Task: estimate the r²SCAN+SOC result for monoclinic Sc$_{2}$Cu$_{2}$S$_{2}$TeSe in Cm.
Answer: unit-cell volume 333.5 Å³ and number of formula units Z 2

Task: estimate the r2SCAN result for cubic Al$_{4}$HfCSe$_{6}$ in F-43m.
Answer: unit-cell volume 1187 Å³ and number of formula units Z 4